First-principles data

Cs3RbAs4H4 (space group P1), at 1 GPa / TASK / theoretical band gap E_g 1.84 eV
ZnBeTe2 (space group I-42d) / an optimally tuned hybrid with spin-orbit coupling / theoretical band gap E_g 2.90 eV
Zr2TiS2Se4 (space group P3m1) / HSE06 / theoretical band gap E_g 0.64 eV
C15H11NO3 (space group P-1) / HSE06 / theoretical band gap E_g 3.60 eV
CmNbO4 (space group P2/c) / HSE06 / theoretical band gap E_g 4.59 eV
Ba2SrO3 (space group Immm) / r2SCAN / theoretical band gap E_g 2.58 eV
NbCoPb (space group F-43m) / HSE06 / theoretical band gap E_g 1.34 eV
Tl2Cu(CO3)2 (thallium copper carbonate) (space group P21/c) / HSE06 / theoretical band gap E_g 3.26 eV